Computed values

C25H20N2O8 (P1) / r2SCAN+rVV10 / average C Bader charge: 0.17 e / average H Bader charge: 0.08 e / average O Bader charge: -0.84 e / average N Bader charge: 0.38 e
CaLa3Ag4 (P4/mmm) / DFT (r2SCAN) / average Ca Bader charge: 1.34 e / average La Bader charge: 1.31 e / average Ag Bader charge: -1.32 e